Computed values

[PBEsol] PtWZr₆ in No. 139, -1.6% uniaxial strain along [110]: frequency of the lowest Γ-point optical mode (negative values denote imaginary frequencies) = 98.55 1/cm
[PET-OMat-S (machine-learned potential)] Pb₅MgSSe₅ in No. 10: frequency of the lowest Γ-point optical mode (negative values denote imaginary frequencies) = 11.56 1/cm
[MACE-MPA-0 (machine-learned potential)] ZnHg₂SnTe₄ in No. 25: frequency of the lowest Γ-point optical mode (negative values denote imaginary frequencies) = 18.54 1/cm
[PBEsol] PtLaGe₃ in No. 107, +3% uniaxial strain along [001], other dimensions held: frequency of the lowest Γ-point optical mode (negative values denote imaginary frequencies) = 73.19 1/cm
[r2SCAN+rVV10] PbSn₂GeSe₂Te₂ in No. 6, +1.6% biaxial strain in the (001) plane: frequency of the lowest Γ-point optical mode (negative values denote imaginary frequencies) = 24.57 1/cm
[PET-MAD-S 1.6 (machine-learned potential)] HfTa₃C₄ in No. 47: frequency of the lowest Γ-point optical mode (negative values denote imaginary frequencies) = 75.25 1/cm
[HSE06] Rh3Pd3Zn3InGa2 in Cmm2, at 8 GPa: frequency of the lowest Γ-point optical mode (negative values denote imaginary frequencies) = 74.18 1/cm
[PET-MAD-S 1.6 (machine-learned potential)] Ca₂TeH₂ in No. 139: frequency of the lowest Γ-point optical mode (negative values denote imaginary frequencies) = 113.5 1/cm
[HSE06] Ga₂SrBa₂ in No. 164: frequency of the lowest Γ-point optical mode (negative values denote imaginary frequencies) = 59.80 1/cm
[PBEsol] AlZnTi in No. 187, on the lattice of TiZnGa: frequency of the lowest Γ-point optical mode (negative values denote imaginary frequencies) = 102.7 1/cm, phonon resistivity ρph perpendicular to c at T = 300 K = 49.76 uOhm cm, ρph(300 K) along c = 14.22 uOhm cm, e-ph coupling constant = 0.237, electron mean free path at 300 K = 7.779 nm
[PET-OMat-S (machine-learned potential)] chalcopyrite ZnSnP2 in I-42d, +0.8% uniaxial strain along [001]: frequency of the lowest Γ-point optical mode (negative values denote imaginary frequencies) = 81.33 1/cm
[HSE06] In4AlP4Sb in Imm2: frequency of the lowest Γ-point optical mode (negative values denote imaginary frequencies) = 41.61 1/cm
[r2SCAN] Zn₇S₃SeTe₃ in No. 160: frequency of the lowest Γ-point optical mode (negative values denote imaginary frequencies) = 27.31 1/cm
[Tersoff (force field)] ordered Si₀.₅Ge₀.₅ in No. 156, +3% biaxial strain in the (0001) plane: frequency of the lowest Γ-point optical mode (negative values denote imaginary frequencies) = 67.77 1/cm
[LDA] ordered IrIn₀.₅Ga₀.₅ in No. 123: frequency of the lowest Γ-point optical mode (negative values denote imaginary frequencies) = 64.28 1/cm
[PET-OMat-S+D3(BJ) (machine-learned potential)] In₂ScYN₄ in No. 166: frequency of the lowest Γ-point optical mode (negative values denote imaginary frequencies) = 87.74 1/cm, Tr(κL)/3 at 300 K = 8.964 W/mK, κ_lat ⊥ c at 300 K = 10.14 W/mK, c-axis component of the lattice thermal conductivity tensor at 300 K = 6.613 W/mK, κl,avg (300 K, no isotope scattering) = 8.972 W/mK